Calculated properties

When CoGe2 (face-centered orthorhombic) is measured, the density is 7.5 g/cm³. Calculations on CoGe2 [I4/mcm] with r2SCAN yield an energy above the hull (EAH) of 130 meV per atom, a cohesive energy of 4.10 eV atom⁻¹, a density of states at the Fermi energy of 0.36 per eV per atom, a γ_bare of 2.55 mJ/(mol K²) and a volumetric mass density of 8.25 g/cm^3.

Calculations on tetragonal NiPd4 [I4/mmm, No. 139] with r2SCAN yield an energy above the hull (EAH) of 2 meV per atom, a cohesive energy of 4.23 eV atom⁻¹, a density of states at the Fermi energy of 0.95 per eV per atom, a γ_bare of 11.20 mJ/(mol K²) and a volumetric mass density of 11.36 g/cm^3.

With r2SCAN, we obtain for monoclinic Pd3InSn2 [P2_1/m, No. 11] an energy above the hull (EAH) of 75 meV per atom, a cohesive energy of 3.99 eV atom⁻¹, a density of states at the Fermi energy of 0.28 per eV per atom, a γ_bare of 3.96 mJ/(mol K²), a volumetric mass density of 9.47 g/cm^3 and a DFT+SOC formation energy of -0.447 eV atom⁻¹.

As measured, LaRh2 (Fd-3m) has a Sommerfeld coefficient of 6.39 mJ/(mol K²). With r²SCAN with the coupling to phonons, we obtain for cubic Laves phase LaRh2 a Sommerfeld coefficient γ (r2SCAN, SOC-corrected where applicable) of 3.93 mJ/(mol K²).